Compound, Space group, System, Theory, Remark, Result, experiment
TaCo2B4, Immm, -, r²SCAN, -, convex hull distance ΔE_hull 13 meV per atom; cohesive energy (E_coh) 6.50 eV/atom; density of states at the Fermi level 0.24 per eV per atom; bare Sommerfeld coefficient 3.99 mJ/(mol K²); crystallographic density D_x 9.72 g/cm^3; ΔH_f (incl. SOC) -0.474 eV/atom, -
amorphous Ge28Te48Se24, -, -, r2SCAN+rVV10, a learned potential made the glass, phonon entropy S_ph (T = 300 K) 5.41 k_B per atom; ZPE 22.9 meV per atom, -
Mg2IrIn3, "P63/mmc, no. 194", -, r²SCAN, -, convex hull distance ΔE_hull 172 meV per atom; cohesive energy (E_coh) 3.06 eV/atom; density of states at the Fermi level 0.39 per eV per atom; bare Sommerfeld coefficient 5.52 mJ/(mol K²); crystallographic density D_x 7.73 g/cm^3; ΔH_f (incl. SOC) -0.105 eV/atom, -
ordered Mg0.5Zn0.5Ag, "Fm-3m, no. 225", -, r²SCAN, -, convex hull distance ΔE_hull 4 meV per atom; cohesive energy (E_coh) 2.36 eV/atom; density of states at the Fermi level 0.25 per eV per atom; bare Sommerfeld coefficient 1.20 mJ/(mol K²); crystallographic density D_x 7.66 g/cm^3, -
Mg2V2O7, C2/m, -, r²SCAN, -, direction-averaged CLTE at 300 K 10.31 ppm/K; average Grüneisen parameter at 300 K 1.459; C_p at 300 K 201.0 J/(mol K); standard entropy at 298.15 K 197.7 J/(mol K), "Mg2V2O7 (phase not stated): heat capacity = 48.63 cal/(mol K) (298 K), standard entropy = 200 J/(mol K) (298 K)"
CuBeAlO3, "P3m1, no. 156", -, "r2SCAN, harmonic, at constant volume", -, harmonic heat capacity C_V at 298 K (r2SCAN) 95.4 J/(mol K), -
Ba2SrS3, "P-3m1, no. 164", -, GGA-PBEsol, -, lowest optical phonon frequency at Γ (imaginary shown as negative) 67.41 cm^-1; direction-averaged CLTE at 300 K 12.98 ppm/K; basal-plane linear expansion coefficient α_⊥ at 300 K 13.07 ppm/K; α_c at 300 K 12.79 ppm/K; average Grüneisen parameter at 300 K 1.427; C_p at 300 K 145.92 J/(mol K), -
ScPt2In7, "I4/mmm, no. 139", -, r²SCAN, -, convex hull distance ΔE_hull 0.0 meV per atom; cohesive energy (E_coh) 3.75 eV/atom; density of states at the Fermi level 0.29 per eV per atom; bare Sommerfeld coefficient 6.9 mJ/(mol K²); crystallographic density D_x 9.29 g/cm^3; ΔH_f (incl. SOC) -0.520 eV/atom, -
Ta2TiB6, "P6/mmm, no. 191", -, PBEsol+DMFT, -, Sommerfeld parameter γ 5.211 mJ/(mol K²), -
eta-Hf3N2, R-3m, -, r²SCAN, -, convex hull distance ΔE_hull 0.0 meV per atom; cohesive energy (E_coh) 7.34 eV/atom; density of states at the Fermi level 0.25 per eV per atom; bare Sommerfeld coefficient 2.95 mJ/(mol K²); crystallographic density D_x 13.5 g/cm^3; ΔH_f (incl. SOC) -1.608 eV/atom, -
Sc2PS, "P4/mmm, no. 123", -, PET-OMAD-S (machine-learned potential), -, direction-averaged CLTE at 300 K 9.501 ppm/K; average Grüneisen parameter at 300 K 1.428; C_p at 300 K 89.24 J/(mol K); standard entropy at 298.15 K 93.64 J/(mol K), -
Mg4RhAu, "P4/mmm, no. 123", -, PBEsol+DMFT, -, Sommerfeld parameter γ 3.762 mJ/(mol K²), -
Zr3Rh4Al8, Fm-3m, -, r²SCAN, -, convex hull distance ΔE_hull 10 meV per atom; cohesive energy (E_coh) 5.42 eV/atom; density of states at the Fermi level 0.30 per eV per atom; bare Sommerfeld coefficient 10.5 mJ/(mol K²); crystallographic density D_x 6.32 g/cm^3, -
AuIrO4, "R-3m, no. 166", -, "PET-MAD, harmonic, at constant volume, on a structure that the potential relaxed and DFT didn't", -, MLIP harmonic C_V(298 K) 113.4 J/(mol K), -
Ti5Mn4Rh, "P4/mmm, no. 123", -, r²SCAN, -, convex hull distance ΔE_hull 4 meV per atom; cohesive energy (E_coh) 4.48 eV/atom; density of states at the Fermi level 0.67 per eV per atom; bare Sommerfeld coefficient 15.8 mJ/(mol K²); crystallographic density D_x 6.79 g/cm^3, -
Y2OS2, "P21/c, no. 14", -, r²SCAN, -, heat capacity C_v at 50 K 20.5 J/(mol K); heat capacity C_v at 100 K 58.0 J/(mol K); heat capacity C_v at 200 K 96.0 J/(mol K); heat capacity C_v at 298 K 110.0 J/(mol K); heat capacity C_v at 600 K 120.5 J/(mol K); heat capacity C_v at 1000 K 123.0 J/(mol K), -
ordered Sr0.5Ca0.5TiGeO5, "P21, no. 4", -, r²SCAN, -, heat capacity C_v at 50 K 20.0 J/(mol K); heat capacity C_v at 100 K 60.0 J/(mol K); heat capacity C_v at 200 K 118.4 J/(mol K); heat capacity C_v at 298 K 149.6 J/(mol K); heat capacity C_v at 600 K 183.2 J/(mol K); heat capacity C_v at 1000 K 193.6 J/(mol K), -
Ca2AlSbO6, P21/c, -, "r2SCAN, harmonic, at constant volume", -, harmonic heat capacity C_V at 298 K (r2SCAN) 187 J/(mol K), -
Ti2VAu, "P4/mmm, no. 123", -, r²SCAN, -, convex hull distance ΔE_hull 40 meV per atom; cohesive energy (E_coh) 4.64 eV/atom; density of states at the Fermi level 0.81 per eV per atom; bare Sommerfeld coefficient 7.68 mJ/(mol K²); crystallographic density D_x 8.83 g/cm^3; ΔH_f (incl. SOC) -0.303 eV/atom, -
MnPd6Zn3, "P21/m, no. 11", -, r²SCAN, -, convex hull distance ΔE_hull 6 meV per atom; cohesive energy (E_coh) 3.74 eV/atom; density of states at the Fermi level 0.26 per eV per atom; bare Sommerfeld coefficient 6.2 mJ/(mol K²); crystallographic density D_x 10.3 g/cm^3, -
Cu6Sn5 co-doped with Fe (5 of 12 Cu sites) and Pb (5 of 10 Sn sites), -, -, r²SCAN, it fails the test of stability, ΔV/V on formation from the elements -5.39 %; formation energy 0.1373 eV/atom; E_hull (compound itself excluded from the hull) 0.1610 eV/atom, -
YRu2P2, "I4/mmm, no. 139", -, r²SCAN, -, lattice vibrational entropy at 50 K 7.5 J/(mol K); lattice vibrational entropy at 100 K 34.5 J/(mol K); lattice vibrational entropy at 200 K 89.0 J/(mol K); lattice vibrational entropy at 298 K 131.0 J/(mol K); lattice vibrational entropy at 600 K 212.5 J/(mol K); lattice vibrational entropy at 1000 K 275.0 J/(mol K), -
ordered Cd0.5Hg0.5O, "R-3m, no. 166", -, GGA-PBEsol, -, lowest optical phonon frequency at Γ (imaginary shown as negative) 84.57 cm^-1; direction-averaged CLTE at 300 K 7.854 ppm/K; basal-plane linear expansion coefficient α_⊥ at 300 K 9.686 ppm/K; α_c at 300 K 4.190 ppm/K; average Grüneisen parameter at 300 K 0.850; C_p at 300 K 42.84 J/(mol K), -
ScRh7, "Fm-3m, no. 225", -, r²SCAN, -, convex hull distance ΔE_hull 0.0 meV per atom; cohesive energy (E_coh) 5.63 eV/atom; density of states at the Fermi level 0.85 per eV per atom; bare Sommerfeld coefficient 16.00 mJ/(mol K²); crystallographic density D_x 11.22 g/cm^3, -
ditantalum silicide (Ta2Si), "I4/mcm, no. 140", -, r²SCAN, -, convex hull distance ΔE_hull 0.0 meV per atom; cohesive energy (E_coh) 7.47 eV/atom; density of states at the Fermi level 0.47 per eV per atom; bare Sommerfeld coefficient 3.36 mJ/(mol K²); crystallographic density D_x 13.49 g/cm^3; ΔH_f (incl. SOC) -0.632 eV/atom, "density = 13.54 g/cm³ (X-ray), formation enthalpy = -125.6 kJ/mol (298 K)"
MgRh2TiO6, R3, -, "PBEsol, quasi-harmonic to first order, at constant pressure, with the electrons' part, if any", -, isobaric heat capacity C_p at 300 K (PBEsol) 186 J/(mol K), -
PdAuZn5, "P4/mmm, no. 123", -, r²SCAN, -, convex hull distance ΔE_hull 70 meV per atom; cohesive energy (E_coh) 2.36 eV/atom; density of states at the Fermi level 0.29 per eV per atom; bare Sommerfeld coefficient 4.76 mJ/(mol K²); crystallographic density D_x 9.46 g/cm^3; ΔH_f (incl. SOC) -0.232 eV/atom, -
NiAgCu4, "P-3m1, no. 164", "(10-10)-oriented surface, 4.5 Å film", PBEsol+DMFT, -, Sommerfeld parameter γ 11.994 mJ/(mol K²), -
AuAlSe2, "P42/m, no. 84", -, r²SCAN, -, standard entropy at 298.15 K 156.84 J/(mol K), -
Ca2Pt3AgSi4, "P-4m2, no. 115", -, r²SCAN, -, convex hull distance ΔE_hull 25 meV per atom; cohesive energy (E_coh) 5.10 eV/atom; density of states at the Fermi level 0.38 per eV per atom; bare Sommerfeld coefficient 9.0 mJ/(mol K²); crystallographic density D_x 8.29 g/cm^3; ΔH_f (incl. SOC) -0.824 eV/atom, -
HfMoAl6, P4/mmm, -, r²SCAN, -, convex hull distance ΔE_hull 18 meV per atom; cohesive energy (E_coh) 4.57 eV/atom; density of states at the Fermi level 0.30 per eV per atom; bare Sommerfeld coefficient 5.68 mJ/(mol K²); crystallographic density D_x 5.73 g/cm^3; ΔH_f (incl. SOC) -0.378 eV/atom, -
Ba3Zn3Si2, "Cmcm, no. 63", -, r²SCAN, -, convex hull distance ΔE_hull 62 meV per atom; cohesive energy (E_coh) 2.83 eV/atom; density of states at the Fermi level 0.52 per eV per atom; bare Sommerfeld coefficient 9.84 mJ/(mol K²); crystallographic density D_x 4.78 g/cm^3, -